We ran r²SCAN+rVV10 on the (001) surface of Zn2Sn2SbAs3 in C2 (ending in half a plane of Sb over Zn, from the bulk band edges) and found that its surface electron affinity is 4.24 eV.

When Y3Ni7Cu2 in R-3m is calculated with r²SCAN, the shear modulus is 52.6 GPa, the Young's modulus is 140 GPa, the Poisson ratio is 0.33, the density is 7.77 g/cm³, the hydrostatic bulk modulus is 139 GPa and the universal anisotropy index is 0.26.

When Y2Mn2CoNiGe4 in C222 is calculated with PBEsol (remark: without LO-TO splitting), the highest zone-center phonon frequency is 301 cm⁻¹.

When LiBaTiF₆ in C2/c is calculated with r²SCAN+U, the mean Bader charge (Li) is 0.92 e, the mean Bader charge (Ba) is 1.77 e, the mean Bader charge (Ti) is 2.20 e and the mean Bader charge (F) is -0.81 e.

We ran r²SCAN on CaMg₂Au in Cmcm and found that its field gradient Vzz (Ca) is 2.43 ×10²¹ V/m², its field gradient's asymmetry (Ca) is 0.60, its quadrupole coupling size (Ca) is 2.40 MHz, its highest NQR line (Ca) is 0.494 MHz, its field gradient Vzz (Mg) is -0.94 ×10²¹ V/m² and its field gradient's asymmetry (Mg) is 0.94.

We ran r²SCAN+SOC on n-type conduction in pyrite-type MgTe₂ (remark: The undoped crystal's own electrons and holes change the coefficient by 10 μV/K or more up to 10¹⁸ per cm³ at 900 K, and the second set's often at heavier doping and lower temperature too. Those values hang on the gap, and on giving electrons and holes the same relaxation time. r2SCAN usually makes a gap too narrow. HSE06 gives these bands a gap of 1.73 eV) and found that its Seebeck coefficient at 300 K (doping 1e+18 per cm³) is -408 μV/K, its Seebeck coefficient at 300 K (doping 1e+19 per cm³) is -218 μV/K, its Seebeck coefficient at 300 K (doping 1e+20 per cm³) is -85 μV/K and its Seebeck coefficient at 300 K (doping 1e+21 per cm³) is -65 μV/K.

We ran r²SCAN on Mo₃P in I-42m and found that its bulk modulus is 270 GPa.

We ran PBEsol+DMFT at 600 K with a fixed double counting on Co₉Si in Imma (double counting: fixed, bands: pbesol, kelvin: 600) and found that its magnetic ions' share of the states at the poorer edge of the gap by DMFT, taken as 0 if there is no gap or a wide band sets it is 0.00 % and its mean lasting moment of the Co atoms by DMFT is 1.02 μB.

When ZrGe5N8 in R-3m is calculated with PET-MAD-S 1.6+D3(BJ) (machine-learned potential), the shear modulus (Hill average) is 146.4 GPa, the Young's modulus (Hill average) is 360.9 GPa, the elastic constant C11 is 451.8 GPa, the elastic constant C12 is 130.0 GPa, the elastic constant C13 is 107.3 GPa and the elastic constant C33 is 430.2 GPa.

When the (110) Zr₄NbC₅ surface in I4/mmm (terminated by Zr₄NbC₅ over Zr₄NbC₅) is calculated with r²SCAN, the surface energy is 1.57 J/m².

When Ti₆C in P-31m is calculated with MACE-MPA-0 (machine-learned potential), the volume is 15.5 Å³ per atom.

When Te-site Bi (BiTe) (next to 3 Ba, 2 Ca and 1 Sr) in Ba₂SrCaTe₄ in P2/m (1 out of 16) is calculated with HSE06, the theoretical widest gap near the Fermi level is 0.903 eV, the theoretical gap between filled and empty levels is 0.735 eV, the net spin moment of the cell is 1 μB and the largest spin moment on one atom is 0.341 μB.